At the r²SCAN+rVV10 level, BaAu2P4(001) [Fddd] with a Ca3WO6(010) [P21/c] overlayer shows a shortest interatomic distance across the interface of 1.62 Å.
At the r2SCAN level, Mn2Pt3Cu in Pmmm shows a maximum spin moment within an atomic sphere of 4.00 μB.
At the r2SCAN level, MgCu2Ag in #59 shows a bare Drude plasma energy of 7.83 eV, a smallest principal value of unscreened ħω_p of 7.38 eV, a lowest-energy plasmon of 8.82 eV, a −Re(ε)/Im(ε) at a wavelength of 633 nm of 3.5, a percentage of solar radiation absorbed by an opaque slab of 17 % and a T_lum (film thickness 10 nm) of 43 %.
At the r2SCAN level, ZrRh2Al5 in #139 shows an ε1 at 633 nm of 3.9 and an ε2 at 633 nm of 22.